{"formula": "Rb4ZnGa12Sb4P6", "sg": "I-43m", "case": "temperature: 600, bands: hse06, carriers: electrons, doping: 19", "xc": "AMSET without the carriers' screening of phonons (r2SCAN's bands fitted to HSE06's, with spin-orbit coupling)", "AMSET-calculated electron mobility μ_e at 600 K [cm²/Vs]": 133, "electron mobility μ_e at 600 K along the second-highest-mobility axis (AMSET) [cm²/Vs]": 133, "fraction of electron scattering due to polar phonons in the pure crystal at 600 K [%]": 96, "electron POP scattering rate at 600 K (undoped crystal) [per ps]": 45.3, "electron mobility at n = 10¹⁹ cm⁻³ and 600 K (AMSET) [cm²/Vs]": 109, "electrical conductivity at an electron concentration of 10¹⁹ cm⁻³ and 600 K (AMSET) [S/cm]": 174}